Computed values

Q: What does r²SCAN give for In5N3As2 (I4/mmm)?
A: The unit cell volume (20 atoms) is 353.0 Å³ and the volume per atom is 17.65 Å³.

Q: What does revTPSS give for CsRbK4Te2H2 (I4/mmm)?
A: The volume of the conventional unit cell is 679.5 Å³ and the number of formula units Z is 2.

Task: estimate the PBEsol result for Pb2SnHf3O9 (P-3m1).
Answer: unit cell volume 209.8 Å³ and number of atoms in the cell 15

Task: estimate the r²SCAN result for B1 AgCl.
Answer: volume of the conventional unit cell (8 atoms) 170.1 Å³ and volume per atom 21.27 Å³